Q: What does G0W0@HSE06 give for platinum pernitride in #205?
A: The min. E<sub>g</sub>^dir (G0W0, HSE06 start) is 2.85 eV and the difference between the lowest direct and fundamental band gaps (E<sub>dir</sub> − E<sub>g</sub>) from G₀W₀ on top of HSE06 is 0.35 eV.

Q: What does G0W0@HSE06 give for GaAlSb<sub>2</sub> in #160?
A: The min. E<sub>g</sub>^dir (G0W0, HSE06 start) is 1.30 eV and the difference between the lowest direct and fundamental band gaps (E<sub>dir</sub> − E<sub>g</sub>) from G₀W₀ on top of HSE06 is 0.00 eV.

Q: What does G0W0@HSE06 give for LaNb<sub>7</sub>O<sub>12</sub> in #14?
A: The min. E<sub>g</sub>^dir (G0W0, HSE06 start) is 1.17 eV and the difference between the lowest direct and fundamental band gaps (E<sub>dir</sub> − E<sub>g</sub>) from G₀W₀ on top of HSE06 is 0.00 eV.